Simulation summary

Calculations on TaB₁₂ (Fm-3m) with DFT (r2SCAN) yield a bulk elastic modulus of 249 GPa.